[OFR2] Ti₂PtNiAl₂ (P6̄m2): conventional cell volume = 86.48 Å³, number of atoms in the cell = 6